Calculated properties

| Compound | Space group | Case | Theory | Remark | Result |
|---|---|---|---|---|---|
| Rb3Pu3SnSe8 | R-3m | - | r2SCAN+rVV10 | - | per-atom electron population of the occupied Rb(4p) states 6.0; occupied Rb 4p band centre relative to E<sub>F</sub> -11.42 eV; per-atom electron population of the occupied Pu(6d) states 2.0; per-atom electron population of the occupied Pu(5f) states 5.1; occupied Pu 5f band centre relative to E<sub>F</sub> -1.11 eV; per-atom electron population of the occupied Sn(5s) states 1.4 |
| Td-WTe<sub>2</sub> | - | - | revTPSS | - | volume 26.4 Å³ per atom |
| Y2Ti4Ga3N3 | C2/c | - | r²SCAN | - | 4d-projected local density of states at the Fermi level per eV per yttrium atom 0.60; 3d-projected local density of states at the Fermi level per eV per titanium atom 0.86; 4s-projected local density of states at the Fermi level per eV per gallium atom 0.045; 4p-projected local density of states at the Fermi level per eV per gallium atom 0.18; 2p-projected local density of states at the Fermi level per eV per nitrogen atom 0.057 |
| TaNb<sub>2</sub>Si<sub>6</sub> (tantalum niobium silicide) | No. 21 | - | HSE | - | computed energy band gap 0.00 eV |
| CaZn<sub>2</sub>As<sub>2</sub> (calcium zinc arsenide) | No. 164 | Ca vacancy, growth conditions most conducive to defect formation | r2SCAN with HSE06 band edges | - | energy of formation for net charge 0 with the electron chemical potential at the VBM 0.99 eV; energy of formation for net charge -1 with the electron chemical potential at the VBM 1.01 eV; energy of formation for net charge -2 with the electron chemical potential at the VBM 1.07 eV |
| rutile SnO<sub>2</sub> | - | Zn-Zn pair (Zn<sub>Sn</sub>–Zn<sub>Sn</sub>) | HSE | - | total magnetic moment in charge state -3 1 μ_B |
| a-GeO<sub>2</sub> | - | La-for-Ge substitution | HSE | this method missed its lab check; a learned potential made the glass | standard deviation of the site distribution of vertical levels for the 0 to -1 transition, referenced to the valence band top 0.45 eV; standard deviation of the site distribution of vertical levels for the -1 to 0 transition, referenced to the valence band top 0.28 eV |
| Rb<sub>3</sub>ScV<sub>2</sub>O<sub>8</sub> (rubidium scandium vanadium oxide) | No. 164 | - | r²SCAN | - | energy spacing of the two uppermost valence bands 0.00 eV |
| SrS<sub>3</sub> (strontium sulfide) | No. 51 | - | r²SCAN | - | ΔE<sub>f</sub> -1.05 eV atom⁻¹ |
| Fe7Co | Im-3m | (100) surface, ending in Fe3Co over 4 Fe and, on the other side, ending in 4 Fe over Fe3Co | r²SCAN | - | avg. surface energy γ<sub>s</sub> 2.54 J/m^2; average isotropic surface stress (positive = tensile) 2.3 N/m |
| GaAl<sub>2</sub>Te<sub>3</sub> (gallium aluminum telluride) | No. 12 | - | r2SCAN+SOC | - | undoped Seebeck coefficient at 900 K -223 uV/K |
| Cu<sub>2</sub>HgSnS<sub>2</sub>Se<sub>2</sub> | No. 5 | neutral Hg vacancy, 32-atom supercell, referenced to the pure elements | r2SCAN+D3(BJ)+SOC | doubtful: it includes the strain energy of another functional's geometry | E<sub>form</sub> 1.28 eV |